r2SCAN predicts that Zn4Se3S in R3m has a shallow-donor binding energy in the hydrogenic effective-mass approximation of 24.5 meV, an orbit radius of a donor electron in the hydrogenic model of 31.5 Å and a total (electronic + ionic) dielectric constant ε0 for screening of a point charge of 9.3.